Simulation summary

formula	space group	theory	depth of the self-trapped hole's level [eV]	hole self-trapping energy [eV]
Al3F11	I41/amd	r²SCAN	1.91	0.91